r2SCAN meta-GGA run on Cu2 Mg1 Pd3 [P-3m1, no. 164] finished: formation energy = -0.38 eV per atom
r2SCAN meta-GGA run on Pd2 Si4 Sr3 [C2/m, no. 12] finished: formation energy = -0.71 eV per atom
r2SCAN meta-GGA run on Co1 Pt1 Rh6 [P4/mmm, no. 123] finished: formation energy = 0.01 eV per atom
r2SCAN meta-GGA run on Cu2 In1 Lu2 [P4/mbm, no. 127] finished: formation energy = -0.43 eV per atom
r2SCAN+U run on Cr2 Ge1 Ni1 O6 [R3, no. 146] finished: formation energy = -2.00 eV per atom
HSE06 hybrid DFT run on F6 Na2 Pd1 [P-3m1, no. 164] finished: formation energy = -2.06 eV per atom
GAM run on IrAl8 [I4/mmm] finished: formation energy = -0.18 eV per atom
r2SCAN+rVV10 run on Mo4TiSe8Te2 [P3m1] finished: formation energy = -0.57 eV per atom
HSE06 hybrid DFT run on LiCu2VO4 [Pmn21] finished: formation energy = -1.67 eV per atom
r2SCAN0 run on mullite-type BiMn2O5 finished: formation energy = -1.72 eV per atom
r2SCAN+rVV10 run on KCaIBr2 [Cmcm] finished: formation energy = -2.05 eV per atom
r2SCAN meta-GGA run on Mn1 V2 [I4/mmm, no. 139] finished: formation energy = -0.14 eV per atom